monoclinic HfO2 in P21/c, Ca_Hf-Cu_i pair; PBE0; binding energy (positive if they attract) (Ca_Hf(-1) + Cu_i(+2) → Ca_Hf–Cu_i(+1)): 1.59 eV; binding energy (positive if they attract) (Ca_Hf(-2) + Cu_i(+2) → Ca_Hf–Cu_i(0)): 1.41 eV; binding energy (positive if they attract) (Ca_Hf(-2) + Cu_i(+1) → Ca_Hf–Cu_i(-1)): 0.78 eV; binding energy (positive if they attract) (Ca_Hf(-2) + Cu_i(-1) → Ca_Hf–Cu_i(-3)): 0.11 eV